When orthorhombic Cu2MgSiS4 in #31 is calculated with r2SCAN, without spin-orbit coupling, over all directions, the CBM effective mass is 0.30 m0.

When Ag2HgSiS2Se2 in Fmm2 is calculated with HSE06 (remark: doubtful: it includes the strain energy of another functional's geometry), the formation energy is -0.4 eV per atom.

We ran GFN1-xTB (tight binding) on rhombohedral B5P2As2Sb in #160 and found that its Hill shear modulus is 117.9 GPa, its Hill-averaged Young's modulus is 280.5 GPa, its elastic stiffness constant C11 is 322.9 GPa, its elastic stiffness constant C12 is 69.56 GPa, its elastic stiffness constant C13 is 57.00 GPa and its elastic stiffness constant C33 is 343.2 GPa.

We ran r2SCAN with HSE06 band edges on a C_{O} center in orthorhombic yttrium oxide fluoride (YOF) in #62 and found that its ZPL position for electron capture by a center of charge +4 is 3.88 eV, its lattice relaxation energy for electron capture by the +4 charge state is 1.61 eV, its mean phonon energy ħω for electron capture at q = +4 is 87 meV, its classical NMP barrier (e⁻ capture, initial charge state +4) is 0.80 eV, its luminescence peak if a centre of charge +4 captures an electron radiatively is 2.27 eV and its emission FWHM at 300 K for electron capture in charge state +4 is 0.91 eV.

When ScVAu4 in P4/mmm is calculated with r²SCAN, the ρλ along the worst axis is 60.0 ×10⁻¹⁶ Ω m².

When Cs3CePm2S6 in C2/m is calculated with r2SCAN+rVV10, the formation energy is -2.1 eV per atom.

When a bilayer with WSi2N4 on top of W0.25Mo0.75Te2 is calculated with HSE06 with r2SCAN's spin-orbit shift, the calculated bandgap of W0.25Mo0.75Te2 is 1.33 eV and the calculated bandgap of WSi2N4 is 2.73 eV.

When T′-Nd2CuO4 in I4/mmm (at 300 K) is calculated with r²SCAN, the phononic part of the thermal conductivity is 7.3 W/(m K), the lattice thermal conductivity κ_pure of isotopically pure material is 7.4 W/(m K), the polycrystalline lattice thermal conductivity (100 nm grain size) is 5.3 W/(m K), the lattice thermal diffusivity (D_lat) is 2.9 mm²/s, the ρc_v is 2.53 MJ/(m³ K) and the anharmonic phonon linewidth as a percentage of phonon frequency (weighted by heat capacity) is 2.6.

When rhombohedral Sr6YSc(BO3)6 in #148 is calculated with r²SCAN, the in-plane electron effective mass m*_ab is 5.4 m0 and the electron effective mass along c is 5.0 m0.

We ran r²SCAN on BaLu2CuO5 in Pnma and found that its energy above the convex hull is 1 meV per atom, its cohesive energy per atom is 6.17 eV per atom and its ρ is 8.87 g cm⁻³.

We ran r²SCAN on Pd4S in P-421c and found that its superconducting energy gap is 0.015 meV, its London penetration length is 86 nm, its SC coherence length (ξ) is 2900 nm, its γ (with electron-phonon mass enhancement) is 7.7 mJ/(K² mol of formula units), its spin-summed density of states at the Fermi energy is 0.48 per eV per atom and its Drude plasma energy is 2.7 eV.

We ran r2SCAN (on a learned potential's structures, which DFT didn't relax again where its forces were small, with any size correction from that potential's own relaxations) on MgAlBO4 in Pnma and found that its migration energy E_m of Cu_i along the easiest route is 0.56 eV.

We ran HSE06 on monoclinic Cu3GeO2(PO4)2 in #11 and found that its electronic part of the relative permittivity (ε_el) is 3.22, its refractive index n is 1.80, its birefringence δ is 0.079, its normal-incidence reflectance below the band gap is 0.081 and its electronic polarisability is 18.3 Å³ per formula unit.

When cubic ZnSe (110) grown on tetragonal InGaP2 (112) [zincblende (110)], fit 2 is calculated with HSE06 (remark: not checked against measurements), the valence band discontinuity ΔE_v (positive if higher in ZnSe) is -0.58 eV and the conduction band discontinuity ΔE_c (positive if higher in ZnSe) is -0.03 eV.

When orthorhombic Mg2InSbN4 in #31 is calculated with r²SCAN, the In quadrupolar coupling magnitude is 59.0 MHz, the frequency of the uppermost In NQR line is 9.31 MHz, the EFG V_zz (Sb) is 0.50 ×10²¹ V/m², the EFG asymmetry parameter η at the Sb site is 0.55, the Sb quadrupolar coupling magnitude is 6.51 MHz and the frequency of the uppermost Sb NQR line is 1.86 MHz.

When trigonal Ag3Zn2Ga in #164 is calculated with r²SCAN, the current spin polarization P (majority minus minority) is 0.00 %, the lowest plasma frequency ω_p along any direction is 7.78 eV, the ω_p (maximum over directions) is 8.26 eV, the ρλ is 10.6 10⁻¹⁶ Ω m², the minimum ρλ over the transport axes is 10.1 10⁻¹⁶ Ω m² and the resistivity–mean free path product along the least favorable axis is 11.8 10⁻¹⁶ Ω m².

When NbV2CrN4 in Cmmm is calculated with PBEsol+DMFT, the largest screened d-shell local moment in the paramagnetic phase is 2.090 μ_B and the largest instantaneous d-electron local moment is 2.558 μ_B.

We ran r²SCAN on NiAs-type titanium monoarsenide in #194 and found that its 300 K lattice-scattering resistivity in the basal plane is 48.80 uOhm cm, its phonon resistivity ρ_ph parallel to c at T = 300 K is 21.35 uOhm cm, its electron-phonon mass enhancement parameter λ is 0.337 and its average distance an electron travels between collisions at 300 K is 4.069 nm.

We ran HSE06 on hexagonal Ti3N in #182 and found that its elastic stiffness constant C33 is 358.5 GPa, its elastic stiffness constant C44 is 79.35 GPa, its Poisson's ratio ν_H in the Hill approximation is 0.298, its v_L (polycrystal) is 7.803 km s⁻¹, its polycrystalline transverse sound velocity is 4.184 km s⁻¹ and its θ_D^el is 583.3 K.

When a tetragonal HfNi2Si3(112) slab in #139 (NM calculation) is calculated with r²SCAN, the γ_surf is 2.0 J m-2.

We ran r2SCAN+rVV10 with HSE06 band edges on a Va_{In} center in triclinic ZnIn2TeSe3 in #1 (Wyckoff position 1a (0.49, 0.52, 0.0)) (remark: further charges may be stable) and found that its ZPL position for electron capture by a center of charge +1 is 1.11 eV and its lattice relaxation energy for electron capture by the +1 charge state is 1.33 eV.

When CuMnO2 in C2/m is calculated with r2SCAN, with HSE06's ε∞, the ε(0) is 10.

When a Ti2N/AlGaAs2 (001) Schottky junction is calculated with r²SCAN, the γ_int is 0.71 J m-2.

When cubic Ti6PtGa in #200 is calculated with r²SCAN, the Ti local moment is 0.07 μ_B.